Computed values

Rb2UHfO6 (space group Fm-3m) was studied in DFT (r2SCAN), where its first-neighbor distance r(U–O) equals 2.10 Å, its first-neighbor distance r(Hf–O) equals 2.11 Å and its first-neighbor distance r(Rb–O) equals 2.98 Å. Within DFT (r2SCAN), MnCo₆Al₅ (space group Cmmm) is found to have a first-neighbor distance r(Co–Al) of 2.45 Å and a first-neighbor distance r(Mn–Co) of 2.46 Å. Tl₂U₂Se₅ (space group Cmce) was studied in r²SCAN+rVV10, where its first-neighbor distance r(U–Se) equals 2.83 Å and its first-neighbor distance r(Tl–Se) equals 3.22 Å. Within r²SCAN+rVV10, SbSe (space group C2/m) is found to have a first-neighbor distance r(Sb–Se) of 2.65 Å.